Computed values

1. Ba3PtZrSe2S4 (P21/c), K on Ba's site: the study of a defect (r²SCAN, along one configuration coordinate) defect electron-phonon coupling strength (Huang-Rhys S) 23.0, RT width of the acceptor PL band 0.39 eV